{"compound": "AlY2Zn", "space_group": "Amm2", "method": "vdW-DF3-opt1", "heat of formation [eV/atom]": -0.39}